| formula | symmetry | method | theoretical difference between the minimum direct gap and the fundamental gap with the optimally tuned hybrid functional [eV] |
|---|---|---|---|
| Ba4 N4 Zr1 | P-1 | an optimally tuned hybrid (PBE-based, with a spin-orbit correction) | 0.00 |
| Be2 F17 H4 Li2 Lu3 N1 Na1 | R3 | an optimally tuned hybrid (PBE-based, with a spin-orbit correction) | 0.00 |